silver iron palladium fluoride AgFePdF<sub>6</sub> (Pmma) | r2SCAN linear response, Monte Carlo | linear-response Néel temperature T<sub>N</sub> 607 K